r2SCAN gives V5O11 (space group C2, no. 5) a volume of the conventional unit cell (Z = 2) of 409.0 Å³.

SevenNet-l3i5 (machine-learned potential) predicts that Ni6Si2Ge (space group P-6, no. 174) (remark: doubtful: it relaxed to a cell whose proportions differ from the given one's by over 8%) has a cell volume V of 103.6 Å³ and a number of atoms in the cell of 9.